Computed values

CuIrCo2Hf4 in R-3m by r²SCAN -> calculated SOC-corrected band gap 0.00 eV
Li4CuTeO6 in C2 by r²SCAN -> me*[010] 7.8 mₑ, effective electron mass at 4° to the a direction 20 mₑ
amorphous Nb37Al35La28 oxide by r²SCAN+rVV10 (remark: a learned potential made the glass) -> density 4.85 g/cm3
ullmannite-type IrSbSe, As at the Se position (As_Se) by r²SCAN with HSE06 band edges -> (0/-1) defect level above the top of the valence band 0.01 eV, (0/-1) defect level below the bottom of the conduction band 1.89 eV
NiMoB in Pnma by r²SCAN -> enthalpy of formation -0.4 eV/atom
MgCd3SSe3 in R3m by HSE06 -> enthalpy of formation -0.9 eV/atom
ordered AgGa0.5Al0.5S2 in I-4, Mg at the Ga position (Mg_Ga), in the growth that favours it most by r²SCAN with HSE06 band edges (remark: further charges may be stable) -> energy of defect formation with the Fermi level at the gap centre 0.12 eV
Zn3Ga5 in R-3m, Cd substituting for Zn, 1 in 12 by MACE-MPA-0 (machine-learned potential) -> substitution energy E_sub 0.1 eV
AuTi4PN2 in P-6m2 by r²SCAN (remark: metallic, and in good metals electrons carry most of the heat) -> B/G ratio 1.99, longitudinal acoustic velocity 6.69 km s⁻¹, S-wave velocity VS 3.67 km s⁻¹, average sound velocity 4.09 km s⁻¹, Debye temperature θD 522 K, minimum lattice thermal conductivity κ_min 1.4 W/(m·K)
PaH2Te in Pmmn by r²SCAN -> zz component of the H electric-field-gradient tensor in its principal axis system -0.49 ×10²¹ V/m², H quadrupolar asymmetry parameter ηQ 0.19, abs(CQ) for H 0.034 MHz, position of the highest-frequency peak in the hydrogen NQR spectrum 0.027 MHz, zz component of the Te electric-field-gradient tensor in its principal axis system 7.81 ×10²¹ V/m², Te quadrupolar asymmetry parameter ηQ 0.22
Cr2Al16Y7Ca5Si2O48 in P1 by r²SCAN+U -> E_above_hull 32 meV/atom, density 4.18 g/cm3
Se2S in C2, P on S's site by r²SCAN+rVV10 with HSE06 band edges -> full width at half maximum of the emission band at 300 K for electron capture at charge 0 0.23 eV
inverse spinel SnZn2O4 in P4_122 by r²SCAN -> temperature derivative of the conduction band minimum energy at 300 K without thermal expansion -0.20 meV/K, zero-point shift ΔE_CBM excluding lattice expansion -114 meV, CB edge energy shift ΔEc at 300 K excluding lattice expansion -146 meV
NaY2BiO6 in R3 by r²SCAN + SOC -> magnitude of the valence-band spin splitting 5 meV, magnitude of the conduction-band spin splitting 0.00 meV
RuBiSe in P2_1/c by HSE06 + SOC -> intrinsic carrier concentration ni at T = 600 K 3.9e+16 cm⁻³, intrinsic carrier concentration ni at T = 900 K 1.3e+18 cm⁻³
Ir3BSb in P-1 by r²SCAN+rVV10 -> enthalpy of formation -0.1 eV/atom